Task: estimate the DFT-PBEsol result for BeCd3S2Se2 (R3m, rhombohedral).
Answer: cell volume (hexagonal axes, Z = 3) 564.0 Å³